Computed values

CaB4O7 in Pmn21, F on O's site, site 2a at 0 0.78 0.6; r²SCAN with HSE06 band edges (remark: further charges may be stable); (1+/1-) transition level above the valence band: 5.68 eV; (1+/1-) transition level below the conduction band: 2.91 eV
tetragonal barium indium germanide (BaIn₃Ge) in I4mm, no. 107; r²SCAN; occupation n_5p per Ba atom: 6.0; occupied Ba 5p band center relative to the Fermi level: -14.55 eV; occupation n_5s per In atom: 1.2; occupied In 5s band center relative to the Fermi level: -5.69 eV; occupation n_5p per In atom: 2.2; occupied In 5p band center relative to the Fermi level: -3.33 eV
monoclinic intermetallic Ag₅Ga₄Sn in C2/m, no. 12; r²SCAN; real dielectric function ε1(633 nm): -32; ε2 at 633 nm: 19
Pm-3m AuZn(110) on P-4m2 AlInP2(112) [zincblende (110)]; r²SCAN+rVV10 with HSE06 band edges (remark: this method failed a lab check: a barrier's change between two metals on one substrate); electron injection barrier: 1.01 eV; hole injection barrier: 1.18 eV
filled β-Mn-type Mo₃Pt₂N(001) surface, 5.1 Å thin film; r²SCAN; surface energy γ: 2.84 J m⁻²
Cu3CoS4 in I-42m; r²SCAN + SOC; orbital contribution to the Co magnetic moment with spins oriented along the c axis: 0.065 μB; m_orb(Co) for M ∥ a: 0.068 μB
orthorhombic intermetallic Zr₆NbIr₅ in Cmmm, no. 65; r²SCAN; unscreened Drude ħω_p: 4.31 eV; lowest of the three principal unscreened plasma energies: 4.00 eV; first (lowest) plasmon energy: 11.85 eV; negative of the ratio of the real to the imaginary part of the permittivity at 633 nm: 0.16; solar absorptance of an opaque sample: 38 %; daylight transmission at 10 nm thickness: 19 %
monoclinic zinc chloride in P2₁/c, no. 14; r²SCAN+rVV10; electron effective mass at 5° from the c axis: 0.40 m0; electron effective mass me* along the b direction: 0.44 m0; electron effective mass m* along a direction tilted 5° from the reciprocal axis a*: 0.45 m0
monoclinic AgGeSiP₃ in Cm, no. 8, substitutional Al on the Si site, at the chemical potential limit most favorable to the defect; r²SCAN with HSE06 band edges; defect formation energy with EF halfway between the VBM and CBM: -0.04 eV
trigonal HgCd₅S₂Te₄ in P3m1, no. 156; PBEsol+D3(BJ); theoretical bandgap energy: 0.00 eV
amorphous Al2SiO5; r²SCAN (remark: a learned potential made the glass); low-frequency dielectric constant: 6.50; electronic dielectric constant ε∞: 2.54
orthorhombic Mn₃SiC in Cmcm, no. 63; r²SCAN; occupation n_3d per Mn atom: 5.8; occupied Mn 3d band center relative to the Fermi level: -2.66 eV; occupation n_3p per Si atom: 3.1; occupied Si 3p band center relative to the Fermi level: -4.35 eV; occupation n_2p per C atom: 3.4; occupied C 2p band center relative to the Fermi level: -5.14 eV